Within r²SCAN+rVV10, C5H6N2O3 [P2_1/c] is found to have a N 2p orbital occupancy per atom of 3.2 and a N 2p-band center vs. VBM (occupied states) of -4.83 eV.

MgSrBaAs2 [Cmc2_1] was studied in HSE06 with spin–orbit coupling, where its intrinsic Saa(900 K) equals -549 μV/K, its intrinsic Seebeck coefficient along the b axis at 900 K equals -194 μV/K and its intrinsic c-axis thermopower at 900 K equals 106 μV/K.

TaVSi2As2 [P4mm] was studied in optB88-vdW, where its DOS near EF (about ±0.4 eV) equals 0.279 states/eV per atom.

the (001) HoTeO3Cl surface [Pnma] (top layer Cl, then O) was studied in DFT-r2SCAN, where its surface energy per unit area equals 0.7 J/m².

Holes in RhNaRb2F6 [Fm-3m] was studied in HSE06 with spin–orbit coupling (remark: The holes are so heavy that they may hop rather than move in bands, which the calculation assumes), where its 900 K Seebeck coefficient when doped to 1e+18 carriers per cubic centimeter equals 854 μV/K, its 900 K Seebeck coefficient when doped to 1e+19 carriers per cubic centimeter equals 656 μV/K, its 900 K Seebeck coefficient when doped to 1e+20 carriers per cubic centimeter equals 457 μV/K and its 900 K Seebeck coefficient when doped to 1e+21 carriers per cubic centimeter equals 257 μV/K.

Mg5Sr [P6/mmm] was studied in DFT-r2SCAN, where its ρλ along the c-axis equals 13.24 10⁻¹⁶ Ω m².

CdSnAs2 [Pmm2] was studied in MS-PBEl (remark: doubtful: it includes the strain energy of another functional's geometry), where its ΔE vs. I-42d order equals 22.49 meV per atom.

Ba7PtB6O18 [R-3] was studied in DFT-r2SCAN, where its dominant Raman mode frequency equals 1208 cm⁻¹, its Raman peak area percent (strongest line) equals 15, its scattering efficiency of the strongest Raman line equals 220 ×10⁻⁹ per cm per sr, its total Raman scattering efficiency equals 1400 ×10⁻⁹ per cm per sr and its mean ε∞ equals 3.42.

Within r²SCAN+rVV10, C14H16F2N2O3 [P-1] is found to have a hole effective mass at 2° from the b axis of 2.9 m_0.

Within r²SCAN+rVV10, WOF3 [Cmcm] (+0.8% biaxial strain parallel to (100)) is found to have a softest optical mode frequency at q = 0 (negative if unstable) of 95.32 cm⁻¹.

SnIn5Mg [P4/mmm] was studied in DFT-r2SCAN, where its Sn 5p orbital occupancy per atom equals 2.4 and its normalized first moment of the occupied Sn 5p projected density of states about EF equals -3.02 eV.

Within DFT-r2SCAN, Au3Sr3Ge2 [Cmcm] is found to have an interband contribution to ε2 at 3 eV of 6.2 and an interband contribution to ε2 at 5 eV of 4.6.

Within DFT-r2SCAN, GaAc [Cmcm] is found to have an Ac 6d partial density of states at the Fermi level per eV per Ac atom of 0.64, an Ac 5f partial density of states at the Fermi level per eV per Ac atom of 0.058, a Ga 4s partial density of states at the Fermi level per eV per Ga atom of 0.022 and a Ga 4p partial density of states at the Fermi level per eV per Ga atom of 0.25.

The (11-20) surface of FrScSe2 [P63/mmc] (6.0 Å film) was studied in DFT-r2SCAN, where its E_vac − E_CBM equals 2.4 eV.

Within DFT-r2SCAN, Rb2KScH6 [Fm-3m] is found to have a distance to the convex hull of 22 meV per atom, a cohesive energy Ec of 2.42 eV atom⁻¹ and a density of 2.28 g/cm³.

Within DFT-r2SCAN, Ca3Cd4ZnO8 [C2/m] is found to have a minimum Zn–O interatomic distance of 2.17 angstrom, a minimum Cd–O interatomic distance of 2.25 angstrom and a minimum Ca–O interatomic distance of 2.33 angstrom.

Na2FrAsS4 [I-42m] (+2.25% biaxial strain parallel to (100)) was studied in DFT-PBEsol, where its softest optical mode frequency at q = 0 (negative if unstable) equals 40.85 cm⁻¹, its average electronic part of the relative permittivity equals 3.909 and its isotropically averaged refractive index n(λ → ∞) equals 1.977.

Ag(NH3)Br [P21/m] was studied in r²SCAN+rVV10, where its band-gap shift per unit pressure equals -0.3 meV/GPa, its computed ∂Eg/∂(ln V) equals 0.01 eV, its computed rate of change of the minimum vertical gap with the natural logarithm of volume equals -1.18 eV and its bulk modulus −V(∂P/∂V) equals 19.6 GPa.

Within r²SCAN+U, CsAgFeF6 [Pnma] is found to have an average Cs Bader charge of 0.95 e, an average Ag Bader charge of 1.30 e, an average Fe Bader charge of 2.14 e and an average F Bader charge of -0.73 e.

Within DFT-r2SCAN, Sn2PtPd3La2 [P3m1] is found to have a CIELAB lightness of 65, a colour parameter a* of 5, a CIELAB b* of -4 and a colour coordinate C* (CIELAB) of 7.

Within DFT-PBEsol, Fe7Pt [I4/mmm] is found to have an incompressibility of 195 GPa.

Pnma PdSi(011) on Fm-3m NaBr(100) was studied in r²SCAN+rVV10, where its shortest nearest-neighbour distance across the interface equals 2.57 angstrom and its interfacial dipole equals 1.07 eV.

Cu3As2O8 [P-1] was studied in DFT-PBEsol (remark: not the ground state), where its magnetic moment equals 0.2 Bohr magnetons per atom.

Within r²SCAN+rVV10, KPbInCl4 [I4mm] is found to have an In 5s-band center vs. VBM (occupied states) of -2.53 eV, an In 5p orbital occupancy per atom of 0.7, a Cl 3p orbital occupancy per atom of 5.6 and a Cl 3p-band center vs. VBM (occupied states) of -2.38 eV.